DFT results

Within r2SCAN+U, Fe₂Ca₃O₆ (I4/mmm, tetragonal) is found to have a unit-cell volume of 274.3 Å³ and a number of atoms in the cell of 22.
Within PBE+D3(BJ), NbSTe (R3m) is found to have a unit cell volume (hexagonal axes, 9 atoms) of 198.0 Å³.
Ir₃Hf₂Sc₂ (C2/m, monoclinic) was studied in r2SCAN meta-GGA, where its volume of the unit cell (14 atoms) equals 265.6 Å³.
Cs2AlBS4 (Fddd) was studied in r2SCAN+rVV10, where its unit-cell volume (64 atoms) equals 1786 Å³.
K2Yb2BiSb (P4mm) was studied in r2SCAN+rVV10, where its unit cell volume (6 atoms) equals 229.3 Å³ and its volume per atom equals 38.22 Å³.
NiCa₄BN₄ (P4/mmm, tetragonal) was studied in r2SCAN meta-GGA, where its conventional cell volume equals 146.0 Å³, its number of atoms in the cell equals 10 and its volume per atom equals 14.60 Å³.
wurtzite GaN was studied in PBEsol+D3, where its volume of the unit cell (Z = 2) equals 46.78 Å³ and its volume per atom equals 11.70 Å³.
Within r2SCAN meta-GGA, MoAlNd₂O₆ (P2₁/c, monoclinic) is found to have a volume of the unit cell of 237.6 Å³, a number of formula units Z of 2 and a volume per atom of 11.88 Å³.
Within PET-MAD-S 1.6 (machine-learned potential), PtPdTe₂ (C2/m, monoclinic) is found to have a volume of the unit cell (8 atoms) of 176.1 Å³.
BiCuCa (P6₃/mmc, hexagonal) was studied in r2SCAN+rVV10, where its cell volume V equals 146.2 Å³, its number of atoms in the cell equals 6 and its volume per atom equals 24.36 Å³.
Within r2SCAN meta-GGA, CuRuZr (Cmcm, orthorhombic) is found to have a unit-cell volume of 191.5 Å³, a number of formula units Z of 4 and a volume per atom of 15.96 Å³.
Within MACE-MPA-0 (machine-learned potential), Sn₂PbSrO₆ (Amm2, orthorhombic) is found to have a conventional cell volume of 281.6 Å³ and a number of atoms in the cell of 20.